Simulation summary

monoclinic zirconia, Al_Zr–H_i / HSE06 (remark: the host may rearrange around Al_Zr–H_i(+2); shallow levels aren't counted) / maximum stable charge: 2 e
4H-silicon carbide, B_Si–O_i / HSE06 (remark: B_Si–O_i(+1) can rearrange into a lower defect; B_Si–O_i can rearrange into a lower defect; shallow levels aren't counted) / maximum stable charge: 1 e